Computed values

EuCs2Cl5 (space group Pnma) by r²SCAN+rVV10 => unit-cell volume (32 atoms) 1076 Å³, volume per atom 33.62 Å³
TiMg6Se8 (space group Fm-3m) by TM => unit-cell volume 1261 Å³, number of formula units Z 4